DFT results

[r²SCAN] Ta₂VN₃ (space group P-6m2): unit-cell volume = 60.53 Å³, number of formula units Z = 1
[r²SCAN] Pt4PdAu (space group P4/mmm): unit-cell volume (6 atoms) = 93.60 Å³
[MACE-MPA-0 (machine-learned potential)] Ge₂SnS₂Te (space group P-3m1): unit-cell volume = 144.3 Å³, number of atoms in the cell = 6
[r2SCAN+rVV10] Ti₄S₂Se₃Te₃ (space group P3m1): unit-cell volume = 283.3 Å³, number of formula units Z = 1